## HfMn3Ga8 (P3m1)
r2SCAN meta-GGA results
cell volume V: 194.5 Å³
number of formula units Z: 1

## MgCdHgTe3 (P3m1)
PET-OMAD-S (machine-learned potential) results
cell volume V (6 atoms): 204.4 Å³

## BaTbPuO6 (P-31c)
r2SCAN meta-GGA results
cell volume V (Z = 2): 318.4 Å³

## TiV₃O₈ (P2/m, No. 10)
DFT (PBEsol) results
cell volume V (Z = 1): 119.1 Å³
volume per atom: 9.925 Å³